Formula, Symmetry, Theory, Spin Hall conductivity (HSE06) [ħ/e S/cm], "Unconventional spin Hall conductivity (HSE06, spin polarisation along the spin flow) [ħ/e S/cm]"
rhombohedral BiCdAs, R3m, "HSE06, intrinsic part, bands filled at 300 K", 571, 293
Ta4CoSi, Cmmm, "HSE06, intrinsic part, bands filled at 300 K", -893, 215